crystal & method & remark & electron barrier [eV] & hole barrier [eV] \\
\hline
Fm$\bar{3}$m Li$_2$Se(111) covered by P6$_3$/mmc Ti$_3$AlC$_2$(0001) & r2SCAN+rVV10 with HSE06 band edges & this method failed a lab check: a barrier's change between two metals on one substrate & 0.36 & 3.32 \\
Fm$\bar{3}$m SnF$_3$(110) covered by I4$_1$md NbAs(101) & r2SCAN+rVV10 with HSE06 band edges & this method failed a lab check: a barrier's change between two metals on one substrate & 1.10 & 2.87 \\